Calculated properties

Calculations on Ra3NpO6 (space group C2/m) with r2SCAN meta-GGA yield an electron effective mass for density of states calculations of 23 mₑ, an effective DOS N_c (T = 300 K) of 2.8e+21 per cm³, an energy separation to the next conduction band of the same spin of 0.00 eV, a hole DOS mass m_dh of 33 mₑ, a N_v at 300 K of 4.7e+21 per cm³ and an energy offset ΔE to the next same-spin valence band of 0.51 eV. With r²SCAN+U, we obtain for VZnP₂O₇ (space group P1̄, triclinic) an electron effective mass for density of states calculations of 0.53 mₑ, an effective DOS N_c (T = 300 K) of 9.8e+18 per cm³, an energy separation to the next conduction band of the same spin of 1.49 eV, a hole DOS mass m_dh of 35 mₑ, a N_v at 300 K of 5.2e+21 per cm³ and an energy offset ΔE to the next same-spin valence band of 0.04 eV. Calculations on GaSr₃N₃ (space group P6₃/m, hexagonal) with r2SCAN meta-GGA yield an electron effective mass for density of states calculations of 0.25 mₑ, an effective DOS N_c (T = 300 K) of 3.1e+18 per cm³, a spacing of the two lowest CBs of 1.35 eV, a hole effective mass m_p* of 1.9 mₑ, a hole DOS mass m_dh of 5.4 mₑ and a N_v at 300 K of 3.1e+20 per cm³. With r²SCAN+rVV10, we obtain for C₄H₈F₄O₂Te (space group C2/c, monoclinic) an electron effective mass for density of states calculations of 21 mₑ, an effective DOS N_c (T = 300 K) of 2.4e+21 per cm³, a spacing of the two lowest CBs of 0.00 eV, a hole effective mass m_p* of 2.2 mₑ, a hole DOS mass m_dh of 2.3 mₑ and a N_v at 300 K of 8.5e+19 per cm³. Calculations on C₁₄H₁₈BrNOS (space group P2₁, monoclinic) with r²SCAN+rVV10 yield an electron effective mass for density of states calculations of 4.2 mₑ, an effective DOS N_c (T = 300 K) of 2.2e+20 per cm³, a spacing of the two lowest CBs of 0.08 eV, a hole effective mass m_p* of 8.0 mₑ, a hole DOS mass m_dh of 10 mₑ and a N_v at 300 K of 8.2e+20 per cm³. With r2SCAN meta-GGA, we obtain for Mg₂K₄Cs₂O₅ (space group C2/m, monoclinic) an electron effective mass for density of states calculations of 0.44 mₑ, an effective DOS N_c (T = 300 K) of 7.3e+18 per cm³, a spacing of the two lowest CBs of 1.79 eV, a hole effective mass m_p* of 20 mₑ, a hole DOS mass m_dh of 15 mₑ and a N_v at 300 K of 1.5e+21 per cm³. With r²SCAN+U, we obtain for BaCo(SO4)2 (space group P-1) an electron effective mass for density of states calculations of 23 mₑ, an effective DOS N_c (T = 300 K) of 2.8e+21 per cm³, an energy separation to the next conduction band of the same spin of 0.95 eV, a hole effective mass m_p* of 38 mₑ, a hole DOS mass m_dh of 19 mₑ and a N_v at 300 K of 2.1e+21 per cm³. With r2SCAN meta-GGA, we obtain for ordered Mg₂Sn₀.₇₅Si₀.₂₅ (space group Pm3̄m, cubic) an electron effective mass for density of states calculations of 1.1 mₑ, an effective DOS N_c (T = 300 K) of 2.7e+19 per cm³, a spacing of the two lowest CBs of 0.00 eV, a hole effective mass m_p* of 0.31 mₑ, a hole DOS mass m_dh of 1.3 mₑ and a N_v at 300 K of 3.9e+19 per cm³. Calculations on HfSrS₃ (space group Pmc2₁, orthorhombic) with r2SCAN meta-GGA yield an electron effective mass for density of states calculations of 0.82 mₑ, an effective DOS N_c (T = 300 K) of 1.9e+19 per cm³, a spacing of the two lowest CBs of 0.00 eV, a hole effective mass m_p* of 0.57 mₑ, a hole DOS mass m_dh of 1.7 mₑ and a N_v at 300 K of 5.6e+19 per cm³. Calculations on Cr₂PdBaO₈ (space group P3̄, trigonal) with r2SCAN meta-GGA yield an electron effective mass for density of states calculations of 10 mₑ, an effective DOS N_c (T = 300 K) of 8.1e+20 per cm³, an energy separation to the next conduction band of the same spin of 0.00 eV, a ΔE from CBM to opposite-spin CBM of 0.45 eV, a hole effective mass m_p* of 3.2 mₑ and a hole DOS mass m_dh of 3.7 mₑ. With r²SCAN+rVV10, we obtain for MgBr₂·2H₂O (space group C2/m, monoclinic) an electron effective mass for density of states calculations of 0.35 mₑ, an effective DOS N_c (T = 300 K) of 5.2e+18 per cm³, a spacing of the two lowest CBs of 1.64 eV, a hole effective mass m_p* of 1.5 mₑ, a hole DOS mass m_dh of 4.0 mₑ and a N_v at 300 K of 2e+20 per cm³. Calculations on CeIn2GaI6 (space group R3) with r²SCAN+U yield an electron effective mass for density of states calculations of 17 mₑ, an effective DOS N_c (T = 300 K) of 1.8e+21 per cm³, an energy separation to the next conduction band of the same spin of 0.00 eV, a ΔE from CBM to opposite-spin CBM of 0.89 eV, a hole effective mass m_p* of 1.2 mₑ and a hole DOS mass m_dh of 0.98 mₑ.